r²SCAN run on Ga₂Mg₃O₆ (R3m), -1.6% isotropic strain within the (0001) plane finished: ε(0) = 10.0
r²SCAN+U run on Ti₂Mn₂LaSr₃O₁₂ (R-3m) finished: rigidity modulus = 114 GPa, Young's modulus = 283 GPa, ν = 0.24, crystallographic density D_x = 5.66 g cm⁻³, incompressibility K = 183 GPa, universal elastic anisotropy (A_U) = 0.01
r²SCAN run on TiCo2Sn (I4/mmm) finished: magnetization M = 0.50 μB per atom [experiment: TiCo2Sn (L2_1, Fm-3m): saturation moment per atom 0.482 μB]
r²SCAN run on CrRh3 (Pm-3m) finished: lightness (L*) = 89, CIELAB red-green coordinate a* = 1, CIELAB yellow-blue coordinate b* = 4, CIE 1976 a,b chroma = 4
PBEsol run on MgRuAgSi (F-43m) (remark: without LO-TO splitting) finished: highest-frequency Γ mode without LO–TO splitting = 313 1/cm
HSE06+BSE run on LuLiH₄ (I4₁/a) finished: spectral reflectance at 589 nm = 15.48 %, index of refraction n for 589 nm light = 2.297
r²SCAN run on AgAu (Pmma) finished: ε″ (interband, 3 eV) = 6.0, ε″ (interband, 5 eV) = 4.1
r²SCAN+rVV10 run on Al₂Se₂S (Imm2), temp. 600 K finished: median mean free path of heat carriers = 34 nm, median group velocity of heat-carrying phonons = 2.4 km s⁻¹, median lifetime of the phonons responsible for heat conduction = 12 ps
r²SCAN with spin–orbit coupling run on Ag₂SrGeSeS₃ (P1), electron carriers (remark: The undoped crystal's own electrons and holes change the coefficient by 10 μV/K or more up to 10¹⁸ per cm³ at 900 K, and the second set's often at heavier doping and lower temperature too. Those values hang on the gap, and on giving electrons and holes the same relaxation time. r2SCAN usually makes a gap too narrow. HSE06 gives these bands a gap of 1.25 eV) finished: max. power factor/τ (T = 300 K) = 5.8 ×10¹⁰ W/(m K² s), max. power factor/τ (T = 600 K) = 18 ×10¹⁰ W/(m K² s), max. power factor/τ (T = 900 K) = 28 ×10¹⁰ W/(m K² s)
r²SCAN with spin–orbit coupling run on Ca3SiO (Imma), holes (remark: The undoped crystal's own electrons and holes change the coefficient by 10 μV/K or more up to 10¹⁸ per cm³ at 600 K and up to 10¹⁹ at 900 K, and the second set's often at heavier doping and lower temperature too. Those values hang on the gap, and on giving electrons and holes the same relaxation time. r2SCAN usually makes a gap too narrow. HSE06 gives these bands a gap of 0.58 eV) finished: max. power factor/τ (T = 300 K) = 8.0 ×10¹⁰ W/(m K² s), max. power factor/τ (T = 600 K) = 22 ×10¹⁰ W/(m K² s), max. power factor/τ (T = 900 K) = 39 ×10¹⁰ W/(m K² s)
HSE06 run on Mn₃MgY₄O₁₂ (P-1) finished: calculated minimum vertical gap between the valence and conduction bands = 1.93 eV
r²SCAN+rVV10 run on ordered K₀.₅Na₀.₅PbAs (P3m1) finished: mean Bader basin volume V_Bader of K = 23.0 Å^3, mean Bader basin volume V_Bader of Na = 10.3 Å^3, mean Bader basin volume V_Bader of Pb = 37.7 Å^3, mean Bader basin volume V_Bader of As = 36.1 Å^3
r²SCAN+rVV10 run on (H5O2)(BF4) (P21/c) finished: elastic constant C46 = 0.4 GPa
r²SCAN+U run on Ni₅Cs₆F₁₆ (Cmce) finished: hole effective mass along the a axis = 23 m_e
r²SCAN with hybrid band edges run on amorphous Nb0.7Si0.3O2.35 on SiGe (remark: a learned potential made the glass; this method failed its lab check) finished: band offset CBM(Nb₀.₇Si₀.₃O₂.₃₅) − CBM(SiGe) = 0.455 eV, band offset VBM(SiGe) − VBM(Nb₀.₇Si₀.₃O₂.₃₅) = 4.378 eV
r²SCAN run on Cr2S3 (P21/m), at 600 K finished: median velocity of phonons carrying heat along the best-conducting direction = 2.5 km s⁻¹, median τ of heat-carrying phonons along the κ_max direction = 6.1 ps
r²SCAN run on Ti2Mo2C3 (C2/m), +2.25% biaxial strain in the (001) plane finished: lowest q = 0 optical phonon frequency ν_opt (minus sign if imaginary) = 173.6 1/cm
r²SCAN+DMFT at 600 K with a fixed double counting, paramagnetic run on L10 NiCu (P4/mmm) finished: DMFT spectral gap in the paramagnetic state = 0.0 eV, maximum root-mean-square z component of the instantaneous local moment in DMFT = 0.95 Bohr magnetons, largest long-lived local moment along one axis in paramagnetic DMFT = 0.19 Bohr magnetons
r²SCAN run on AlScGe (Pnma) finished: wavelength of the dip in R(λ) = 560 nm, reflectance at the dip = 51 %
r²SCAN run on CuSnSbO6 (P42nm) finished: Curie–Weiss θ = -77 K
r²SCAN run on SrMg3Ag2 (P6/mmm) finished: mean Bader effective charge Q_B of Sr = 1.35 e, mean Bader effective charge Q_B of Mg = 1.17 e, mean Bader effective charge Q_B of Ag = -2.42 e
r²SCAN run on Sn₆Ir₄Ba (I-42m), neutral vacant Sn site (VSn), Sn-rich growth conditions, 4c site at fractional coordinates (0, 0.5, 0) finished: E_f = 1.16 eV
r²SCAN+U shifted to the HSE06 gap run on TiSc₃O₆ (P-1) finished: refractive index (589 nm, 17° from c) = 2.11, RI at 589 nm (vibration direction 3° from a) = 2.12, refractive index at 589 nm for light polarized at 19° to b = 2.16
BEEF-vdW run on Sc₂KRbP₂O (I4mm) finished: mean density of states in a window of roughly ±0.2 eV centred on E_F = 0.159 states/eV per atom